Task: estimate the PBEsol result for SrCa8P (P-3m1, No. 164) (wavelength: 532, thickness: 10).
Answer: contrast of the reflectance between polarisations at 532 nm 6 points